Q: What does DFT (r2SCAN) give for Ca1 Co4 La1 P4 (space group No. 123) (remark: metallic, and in good metals electrons carry most of the heat)?
A: The bulk over shear modulus is 1.47, the longitudinal sound speed is 5.81 km/s, the transverse sound speed is 3.47 km/s, the mean sound speed is 3.84 km/s, the Debye temperature is 464 K and the minimum lattice thermal conductivity is 1.2 W/(m K).

Q: What does DFT (r2SCAN) give for Au2 Bi2 In2 Rh1 (space group No. 12) (remark: metallic, and in good metals electrons carry most of the heat)?
A: The bulk over shear modulus is 3.61, the longitudinal sound speed is 3.16 km/s, the transverse sound speed is 1.42 km/s, the mean sound speed is 1.60 km/s, the Debye temperature is 166 K and the minimum lattice thermal conductivity is 0.40 W/(m K).

Task: estimate the DFT (r2SCAN) result for Ag3 Ca4 Ge1 (space group No. 166) (remark: metallic, and in good metals electrons carry most of the heat).
Answer: bulk over shear modulus 1.78, longitudinal sound speed 4.02 km/s, transverse sound speed 2.28 km/s, mean sound speed 2.53 km/s, Debye temperature 259 K and minimum lattice thermal conductivity 0.56 W/(m K)

Task: estimate the DFT (r2SCAN) result for Ag2 La1 Mg10 (space group No. 69) (remark: metallic, and in good metals electrons carry most of the heat).
Answer: bulk over shear modulus 1.74, longitudinal sound speed 4.94 km/s, transverse sound speed 2.82 km/s, mean sound speed 3.13 km/s, Debye temperature 330 K and minimum lattice thermal conductivity 0.74 W/(m K)

Task: estimate the DFT (r2SCAN) result for LaZn2AlSi (space group Imm2) (remark: metallic, and in good metals electrons carry most of the heat).
Answer: bulk over shear modulus 1.56, longitudinal sound speed 5.27 km/s, transverse sound speed 3.10 km/s, mean sound speed 3.43 km/s, Debye temperature 383 K and minimum lattice thermal conductivity 0.89 W/(m K)

Q: What does r2SCAN+rVV10 give for Ba3 Ge1 S5 (space group No. 140)?
A: The bulk over shear modulus is 1.68, the longitudinal sound speed is 4.25 km/s, the transverse sound speed is 2.45 km/s, the mean sound speed is 2.72 km/s, the Debye temperature is 270 K and the minimum lattice thermal conductivity is 0.57 W/(m K).

Q: What does DFT (r2SCAN) give for delta-erbium sesquisulfide?
A: The bulk over shear modulus is 2.08, the longitudinal sound speed is 4.47 km/s, the transverse sound speed is 2.42 km/s, the mean sound speed is 2.70 km/s, the Debye temperature is 282 K and the minimum lattice thermal conductivity is 0.64 W/(m K).

Task: estimate the DFT (r2SCAN) result for YMnNiP2 (space group I-4m2) (remark: metallic, and in good metals electrons carry most of the heat).
Answer: bulk over shear modulus 1.69, longitudinal sound speed 5.72 km/s, transverse sound speed 3.29 km/s, mean sound speed 3.66 km/s, Debye temperature 443 K and minimum lattice thermal conductivity 1.1 W/(m K)

Q: What does DFT (r2SCAN) give for SrMoO4 (space group P21/c)?
A: The bulk over shear modulus is 2.26, the longitudinal sound speed is 4.45 km/s, the transverse sound speed is 2.35 km/s, the mean sound speed is 2.63 km/s, the Debye temperature is 313 K and the minimum lattice thermal conductivity is 0.82 W/(m K).
Experiment gives SrMoO4 (I41/a) a longitudinal speed of sound of 5.106 km/s (298 K, Hill average from single-crystal elastic constants, ultrasonic pulse) and a transverse speed of sound of 2.83 km/s (298 K, Hill average from single-crystal elastic constants, ultrasonic pulse). Experiment gives SrMoO4 (scheelite, I41/a) a Debye temperature of 252 K (from elastic constants).

Task: estimate the r2SCAN+rVV10 result for Br1 K3 O1 (space group No. 221).
Answer: bulk over shear modulus 1.60, longitudinal sound speed 4.14 km/s, transverse sound speed 2.42 km/s, mean sound speed 2.68 km/s, Debye temperature 265 K and minimum lattice thermal conductivity 0.55 W/(m K)

Task: estimate the DFT (r2SCAN) result for Au1 Ni2 Ta1 (space group No. 119) (remark: metallic, and in good metals electrons carry most of the heat).
Answer: bulk over shear modulus 3.76, longitudinal sound speed 4.53 km/s, transverse sound speed 2.01 km/s, mean sound speed 2.27 km/s, Debye temperature 282 K and minimum lattice thermal conductivity 0.83 W/(m K)

Task: estimate the DFT (r2SCAN) result for Nb3 Pt2 Ti3 (space group No. 155) (remark: metallic, and in good metals electrons carry most of the heat).
Answer: bulk over shear modulus 2.02, longitudinal sound speed 5.67 km/s, transverse sound speed 3.09 km/s, mean sound speed 3.45 km/s, Debye temperature 403 K and minimum lattice thermal conductivity 1.0 W/(m K)

Q: What does DFT (r2SCAN) give for Al2 Ca1 N4 Si1 (space group No. 31)?
A: The bulk over shear modulus is 1.90, the longitudinal sound speed is 9.71 km/s, the transverse sound speed is 5.40 km/s, the mean sound speed is 6.01 km/s, the Debye temperature is 795 K and the minimum lattice thermal conductivity is 2.2 W/(m K).

Q: What does r2SCAN+U give for Ca3 Mn2 O12 Si3 (space group No. 88)?
A: The bulk over shear modulus is 2.33, the longitudinal sound speed is 7.82 km/s, the transverse sound speed is 4.08 km/s, the mean sound speed is 4.57 km/s, the Debye temperature is 612 K and the minimum lattice thermal conductivity is 1.8 W/(m K).

Task: estimate the DFT (r2SCAN) result for Cr1 Te4 V2 (space group No. 8) (remark: metallic, and in good metals electrons carry most of the heat).
Answer: bulk over shear modulus 1.63, longitudinal sound speed 4.02 km/s, transverse sound speed 2.33 km/s, mean sound speed 2.59 km/s, Debye temperature 264 K and minimum lattice thermal conductivity 0.57 W/(m K)

Q: What does DFT (r2SCAN) give for Hf2 Mg1 N6 Zr3 (space group No. 12) (remark: metallic, and in good metals electrons carry most of the heat)?
A: The bulk over shear modulus is 1.47, the longitudinal sound speed is 7.37 km/s, the transverse sound speed is 4.40 km/s, the mean sound speed is 4.87 km/s, the Debye temperature is 640 K and the minimum lattice thermal conductivity is 1.8 W/(m K).